{"formula": "Ca2CoAuN", "sg": "P4/mmm, no. 123", "xc": "r²SCAN", "second-order elastic constant C11 [GPa]": 142, "second-order elastic constant C12 [GPa]": 31.5, "second-order elastic constant C13 [GPa]": 39.7, "second-order elastic constant C33 [GPa]": 274, "second-order elastic constant C44 [GPa]": 35.3, "second-order elastic constant C66 [GPa]": 28.2}
{"formula": "BaCaMg2Si2", "sg": "P-3m1, no. 164", "case": "absolute temperature 300 K", "xc": "r²SCAN", "median heat-carrier speed in the most thermally conductive direction [km s⁻¹]": 2.2, "median τph (heat carriers, highest-κ direction) [ps]": 3.9}
{"formula": "sillimanite (Al2SiO5)", "sg": "Pnma", "case": "interstitial Si", "xc": "DD-RSH-CAM", "E(-3/-4) - E_VBM [eV]": 8.68, "E_CBM - E(-3/-4) [eV]": 0.87}
{"formula": "PtRu2O6", "sg": "P-3m1", "xc": "r²SCAN", "modulus of elasticity in shear [GPa]": 93.9, "tensile modulus [GPa]": 240, "Poisson's ratio ν": 0.28, "ρ [g/cm3]": 8.25, "inverse volume compressibility [GPa]": 168, "A^U": 0.53}
{"formula": "Ca4Cu", "sg": "C2/m", "xc": "r²SCAN", "avg. Bader charge (Ca) [e]": 0.75, "avg. Bader charge (Cu) [e]": -2.66}
{"formula": "KNbMoO6", "sg": "P3", "xc": "r²SCAN", "electron DOS effective mass [m₀]": 14, "effective density of states in the conduction band at 300 K [cm⁻³]": 1.3e+21, "CB1–CB2 separation [eV]": 0.11, "hole effective mass [m₀]": 9.7, "valence-band density-of-states effective mass [m₀]": 21, "effective density of states for holes at T = 300 K [cm⁻³]": 2.4e+21}
{"formula": "Zr4Co7Ge3Si3", "sg": "R3m, no. 160", "case": "V_Zr^0 defect (13-fold site), 34 atoms per supercell, pure elements as reference", "xc": "PBEsol", "formation energy [eV]": 4.0}
{"formula": "TlRuF5", "sg": "C2/c", "xc": "r²SCAN shifted to the HSE06 gap", "static index of refraction (electronic only)": 1.84, "electronic dielectric constant": 3.39, "refractive index n (λ = 589 nm)": 1.93, "double refraction at long wavelengths": 0.102, "birefringence at a wavelength of 589 nm": 0.182, "photon energy hν at the 1 per micron onset of direct absorption [eV]": 2.42}